{"formula": "LiO2 (lithium oxide)", "sg": "Pbca, #61", "xc": "r2SCAN and HSE06", "highest LO frequency of the IR-active modes [1/cm]": 568}